crystal, symmetry, theory, result
AuGaTe2, P1, rVV10, cell volume V 116.4 Å³; number of formula units Z 1; volume per atom 29.10 Å³
NaCu2AsTe4, I-42m, HSE06, conventional cell volume (16 atoms) 477.0 Å³; volume per atom 29.82 Å³
Sr3Sn, Pm-3m, r²SCAN, conventional cell volume 152.7 Å³; number of atoms in the cell 4; volume per atom 38.17 Å³
ordered HgSe0.5Te0.5, Pmn21, PBEsol, unit-cell volume (8 atoms) 253.1 Å³
HfMoS3Te, P3m1, rev-vdW-DF2, volume of the unit cell (6 atoms) 128.1 Å³
Zr4SnC2Sb, P-6m2, PBEsol, cell volume V (Z = 1) 140.3 Å³
Mg2In2S3Te2, P-3m1, r2SCAN+D3(BJ), unit cell volume 234.0 Å³; number of formula units Z 1
L12-ordered Fe3Pt, -, HSEsol, unit cell volume 52.38 Å³; number of atoms in the cell 4